Computed values

alpha-Al2O3 in R-3c was studied in HSE06+D3, where its unit cell volume (hexagonal axes, 30 atoms) equals 249.0 Å³ and its volume per atom equals 8.300 Å³.